Within PBEsol, Ba2GePbS8Sr2 (No. 6) is found to have a volume of the conventional unit cell of 378.7 Å³, a number of formula units Z of 1 and a volume per atom of 27.05 Å³.
Within r2SCAN, GeMoO5 (No. 85) is found to have a volume of the conventional unit cell (14 atoms) of 174.4 Å³.
Fe2NiRu6Sc3 (No. 166) was studied in PBEsol, where its volume of the conventional unit cell (hexagonal axes) equals 537.8 Å³ and its number of formula units Z equals 3.
Within r2SCAN, MgP2 (No. 33) (remark: doubtful: two programs disagree under PBEsol) is found to have a volume of the conventional unit cell (12 atoms) of 277.2 Å³.
CuInO (No. 67) was studied in PBE, where its volume of the conventional unit cell equals 225.1 Å³, its number of atoms in the cell equals 12 and its volume per atom equals 18.76 Å³.
Within r2SCAN, Au2O16S4Y (No. 12) is found to have a volume of the conventional unit cell of 638.0 Å³, a number of atoms in the cell of 46 and a volume per atom of 13.87 Å³.
Within optB88-vdW, WMoS4 (P-6m2) is found to have a volume of the conventional unit cell of 109.5 Å³ and a number of formula units Z of 1.
Within r2SCAN, Pd3Rb2Se4 (No. 70) is found to have a volume of the conventional unit cell of 1972 Å³ and a number of formula units Z of 8.
Within PBEsol, GeHfV (No. 69) (remark: doubtful: it relaxed to a cell whose proportions differ from the given one's by over 8%) is found to have a volume of the conventional unit cell (Z = 8) of 385.7 Å³ and a volume per atom of 16.07 Å³.
Within r2SCAN, Ba2Co2O5 (No. 139) is found to have a volume of the conventional unit cell of 248.8 Å³ and a number of formula units Z of 2.
Cs2SrZnBr6 (Fm-3m) was studied in r2SCAN, where its volume of the conventional unit cell (40 atoms) equals 1414 Å³.
Ga4Mn (No. 229) was studied in BEEF-vdW, where its volume of the conventional unit cell equals 181.1 Å³, its number of atoms in the cell equals 10 and its volume per atom equals 18.11 Å³.
spodumene (AlLiO6Si2) was studied in rigid-ion Morse (force field), where its volume of the conventional unit cell equals 390.1 Å³, its number of atoms in the cell equals 40 and its volume per atom equals 9.754 Å³.
AlCoCu (No. 156) was studied in PBE, where its volume of the conventional unit cell (Z = 1) equals 37.49 Å³ and its volume per atom equals 12.50 Å³.
Within PBEsol, Heusler MnPd2Sn is found to have a volume of the conventional unit cell (16 atoms) of 252.6 Å³ and a volume per atom of 15.79 Å³.
Within r2SCAN, Ga2GeS (No. 122) is found to have a volume of the conventional unit cell (Z = 4) of 353.1 Å³.